Computed values

Compound  Space group  Functional  Result
monoclinic HfV₂O₆  No. 5  PBEsol  volume of the unit cell (Z = 2) 363.3 Å³
ZrNbTi2V2Ru2  P-4m2  r2SCAN+D3(BJ)  conventional cell volume (8 atoms) 125.5 Å³
L12 NbZn₃  -  r2SCAN+rVV10  unit-cell volume (Z = 1) 58.79 Å³; volume per atom 14.70 Å³
SnGeSi6  P-42m  PET-OMAD-S (machine-learned potential)  conventional cell volume 175.0 Å³; number of formula units Z 1; volume per atom 21.88 Å³
tetragonal CoNi₃  No. 139  PET-OMat-S (machine-learned potential)  unit cell volume 86.19 Å³; number of atoms in the cell 8
hexagonal BaIr  No. 194  LAK  unit-cell volume 127.1 Å³; number of atoms in the cell 4
rhombohedral Bi₂AsSe  No. 166  r2SCAN+rVV10  conventional cell volume (hexagonal axes, 12 atoms) 325.9 Å³
monoclinic Pd₂Cu₃  No. 12  LDA  unit cell volume 123.7 Å³; number of atoms in the cell 10